DFT results

DFT (PBEsol) run on Sc₄TiN₅ (space group I4/mmm, tetragonal) finished: formation energy per atom = -2.0 eV/atom
r2SCAN+rVV10 run on Rb₂HgSe₂ (space group Ibam, orthorhombic) finished: formation energy per atom = -1.0 eV/atom
DFT (r2SCAN) run on La₅CoGe₂ (space group Pbam, orthorhombic) finished: formation energy per atom = -0.6 eV/atom
DFT (PBEsol) run on Fe₂Pd₈Au (space group C2/m, monoclinic) finished: formation energy per atom = -0.1 eV/atom
r2SCAN+rVV10 run on CsAuCl₄ (cesium tetrachloroaurate) (space group C2/c, monoclinic) finished: formation energy per atom = -1.2 eV/atom
r2SCAN+U run on Fe₂Pt₂O₇ (space group Fd-3m, cubic) finished: formation energy per atom = -1.1 eV/atom
DFT (r2SCAN) run on MoCu₃Al₆ (space group P3m1, trigonal) finished: formation energy per atom = -0.1 eV/atom
DFT (r2SCAN) run on TiPd₅Au₆ (space group Cmmm, orthorhombic) finished: formation energy per atom = -0.2 eV/atom
DFT (r2SCAN) run on Nb4V2C3S3 (space group C2/c) finished: formation energy per atom = -0.9 eV/atom
SCAN run on Ti₃NbSi₂ (space group Cmmm, orthorhombic) (remark: doubtful: it includes the strain energy of another functional's geometry) finished: formation energy per atom = -0.6 eV/atom
r2SCAN+U run on Li₃Co₂Mn₃O₈ (space group Fmm2, orthorhombic) finished: formation energy per atom = -1.9 eV/atom
DFT (r2SCAN) run on Cu₆Zn₆Sn (space group Immm, orthorhombic) finished: formation energy per atom = 0.0 eV/atom
r2SCAN+rVV10 run on CaAg₂Sn₂Cl₈ (space group Pnn2, orthorhombic) finished: formation energy per atom = -1.4 eV/atom
SevenNet-l3i5 (machine-learned potential) run on LaBiO₄ (space group P2₁/c, monoclinic) finished: formation energy per atom = -2.0 eV/atom
BEEF-vdW run on AuSnBi (space group I4mm, tetragonal) finished: formation energy per atom = 0.0 eV/atom
DFT (PBEsol) run on SrLa₂Ni₃Ag₃ (space group P-62m, hexagonal) finished: formation energy per atom = -0.1 eV/atom